| Formula | Symmetry | System | Theory | Energy of formation [eV] |
|---|---|---|---|---|
| Sr3AuSn3 | P-1 | neutral Sr vacancy (7-fold site), 28-atom cell, from the pure elements | MACE-MPA-0 (machine-learned potential) | 2.33 |